Calculations on Al$_{8}$Ba$_{4}$O$_{15}$ (space group P6$_{3}$22) with r2SCAN yield a net magnetic moment of 0.00 μB per atom.

With revPBE+D3, we obtain for ytterbium orthovanadate (space group I4$_{1}$/amd) a net magnetic moment of 0.17 μB per atom.

Calculations on Cr$_{3}$GaSe$_{8}$Ti (space group R3m) (spins 120° order) with LDA yield a net magnetic moment of 0.00 μB per atom.

Calculations on GaY$_{3}$Zn$_{3}$ (space group Imm2) with r2SCAN yield a net magnetic moment of 0.15 μB per atom.

Calculations on BaN$_{2}$Zr (space group P4/nmm) with r2SCAN yield a net magnetic moment of 0.00 μB per atom.

With r2SCAN, we obtain for InPtSn (space group F$\bar{4}$3m) a net magnetic moment of 0.00 μB per atom.

With BLYP, we obtain for vanadium monoselenide (space group P6$_{3}$/mmc) (remark: not the ground state) a net magnetic moment of 1.45 μB per atom.

Calculations on Cs$_{2}$Cu$_{2}$Te$_{4}$V (space group C222) with r²SCAN+rVV10 yield a net magnetic moment of 0.11 μB per atom.

With optB86b-vdW, we obtain for Co$_{2}$FeNiZr$_{2}$ (space group C2/m) (on the lattice of Zr2Co2NiPd) a net magnetic moment of 0.40 μB per atom.

Calculations on ordered Sn$_{0.5}$Ge$_{0.5}$S$_{2}$ (space group I$\bar{4}$) with r2SCAN yield a net magnetic moment of 0.00 μB per atom.

With r2SCAN, we obtain for FeGe$_{3}$Ti$_{4}$ (space group I4/mcm) a net magnetic moment of 0.00 μB per atom.

With r²SCAN+U+rVV10, we obtain for TlMnBrCl2 (space group P4/mmm) a net magnetic moment of 0.00 μB per atom.

Calculations on Tl2Te3 (space group C2/c) with vdW-DF-cx yield a net magnetic moment of 0.00 μB per atom.

Calculations on Cu$_{2}$Li$_{4}$Sr (space group Cmmm) with r2SCAN yield a net magnetic moment of 0.00 μB per atom.

With r²SCAN+U, we obtain for AgCeCl$_{6}$Cs$_{2}$ (space group Fm$\bar{3}$m) a net magnetic moment of 0.10 μB per atom.

With r2SCAN, we obtain for BHf$_{3}$ (space group Pnma) a net magnetic moment of 0.00 μB per atom.